Simulation summary

## PtNi7 (space group P-6m2), -1.2% biaxial strain in the (0001) plane
PBEsol results
magnetization M: 0.60 μ_B/atom

## Sc2Ni6Ga (space group C2/m)
r2SCAN results
magnetization M: 0.00 μ_B/atom

## trigonal Mn3Mg3Se2Te4 (space group P3m1, No. 156)
LDA results
magnetization M: 1.24 μ_B/atom

## orthorhombic CdSr3O4 (space group Cmmm, No. 65)
r2SCAN results
magnetization M: 0.00 μ_B/atom

## orthorhombic PtW2Ti3B8 (space group Pmmm, No. 47)
r2SCAN results
magnetization M: 0.00 μ_B/atom

## rhombohedral SmAgO2 (space group R-3m, No. 166)
PBEsol results
magnetization M: 1.25 μ_B/atom

## trigonal Y2O2CN2 (space group P-3m1, No. 164)
rev-vdW-DF2 results
magnetization M: 0.00 μ_B/atom

## tetragonal IrSb2O6 (space group P4_2/mnm, No. 136)
r2SCAN results
magnetization M: 0.00 μ_B/atom

## tetragonal Zn5MnZr6 (space group P4/mmm, No. 123)
r2SCAN results
remark: the magnetic order is undecided
magnetization M: 0.00 μ_B/atom

## CrRhGa2 (space group Fm-3m)
r2SCAN results
magnetization M: 0.83 μ_B/atom

## monoclinic Cr3Fr2Se6 (space group C2/m, No. 12)
r2SCAN+rVV10 results
magnetization M: 0.74 μ_B/atom

## trigonal NpPbLiBr6 (space group P-31c, No. 163)
r2SCAN+U results
magnetization M: 0.44 μ_B/atom

## orthorhombic IrMnO4 (space group Pmc2_1, No. 26)
MS-B86bl results
remark: doubtful
magnetization M: 0.35 μ_B/atom

## monoclinic ScCo2RbCl8 (space group C2/m, No. 12)
r2SCAN+U+rVV10 results
magnetization M: 0.00 μ_B/atom

## Eu2PBr (space group R-3m)
HSE06 results
magnetization M: 3.50 μ_B/atom

## monoclinic Hg2Mn2MgTe5 (space group Cm, No. 8), FM spin arrangement
r2SCAN results
magnetization M: 1.00 μ_B/atom

## monoclinic MnLi2F5 (space group C2/c, No. 15)
r2SCAN+U results
magnetization M: 0.00 μ_B/atom

## hexagonal PdCo7 (space group P-6m2, No. 187), +0.5% (10-10) biaxial strain
TM results
magnetization M: 1.50 μ_B/atom

## monoclinic Cu2PtPd2Mn2 (space group C2/m, No. 12)
r2SCAN results
magnetization M: 0.00 μ_B/atom

## tetragonal Pd14MnMg (space group P4/mmm, No. 123)
r2SCAN results
magnetization M: 0.47 μ_B/atom

## tetragonal Ir2PuSi2 (space group P4/nmm, No. 129), uniaxial strain ε = +2.25% along [110]
MS-PBEl results
remark: not the ground state
magnetization M: 0.99 μ_B/atom

## tetragonal Al3Cu7Ru2 (space group I-4m2, No. 119), +1% (001) biaxial strain
BEEF-vdW results
magnetization M: 0.05 μ_B/atom

## triclinic Zn2Fe3 (space group P-1, No. 2)
r2SCAN results
magnetization M: 1.56 μ_B/atom

## orthorhombic Au8CuCo (space group Cmmm, No. 65)
SOGGA results
remark: not the ground state
magnetization M: 0.16 μ_B/atom

## cubic Ir3Fe (space group Pm-3m, No. 221), uniaxial strain ε = +0.75% along [110]
PBEsol results
magnetization M: 0.00 μ_B/atom

## trigonal Mn2Li14O9 (space group P-3, No. 147), +1% (0001) biaxial strain
HSE06 results
magnetization M: 0.40 μ_B/atom

## cubic Al2Ir2Zr3Dy5 (space group F-43m, No. 216)
r2SCAN results
remark: 4f moments left out
magnetization M: 0.25 μ_B/atom

## tetragonal Ir6MnCr (space group P4/mmm, No. 123)
r2SCAN results
magnetization M: 0.46 μ_B/atom

## tetragonal Ga5Si (space group P4/mmm, No. 123)
r2SCAN results
magnetization M: 0.00 μ_B/atom

## tetragonal ordered NbMn2Ge0.5Si0.5 (space group P4/mmm, No. 123)
PBEsol+SOC results
magnetization M: 0.15 μ_B/atom

## tetragonal Ni5TiSc4 (space group P4/mmm, No. 123)
r2SCAN results
magnetization M: 0.00 μ_B/atom

## RbCrVO3F3 (space group Pnma)
r2SCAN+U results
remark: the magnetic order is undecided
magnetization M: 0.33 μ_B/atom